According to r2SCAN+rVV10, Tl$_2$Li$_2$GeTe$_4$ (Fmm2) has a unit cell volume of 1045 Å³ and a number of atoms in the cell of 36. According to DFT (PBEsol), Ti$_4$Si$_3$C (Pm$\bar{3}$m) has a unit cell volume (Z = 1) of 115.9 Å³ and a volume per atom of 14.49 Å³. According to LAK, NbW$_2$TiC$_4$ (Pmm2) has a unit cell volume (8 atoms) of 88.53 Å³ and a volume per atom of 11.07 Å³. At the r2SCAN+rVV10 level, PtRuCaSi$_2$ (I$\bar{4}$m2) shows a unit cell volume of 167.9 Å³, a number of formula units Z of 2 and a volume per atom of 16.79 Å³. According to optB88-vdW, W$_2$BiErO$_9$ (Pnma) has a unit cell volume of 717.1 Å³, a number of atoms in the cell of 52 and a volume per atom of 13.79 Å³. According to PET-MAD-S 1.6 (machine-learned potential), β-Mg$_3$As$_2$ has a unit cell volume of 105.7 Å³ and a number of atoms in the cell of 5. According to vdW-DF2, In$_2$Na$_2$SiS$_6$ (Cc) has a unit cell volume of 1173 Å³ and a number of atoms in the cell of 44. According to hybrid DFT (HSE06), AgTi$_4$ (I4/mmm) has a unit cell volume (Z = 2) of 172.5 Å³.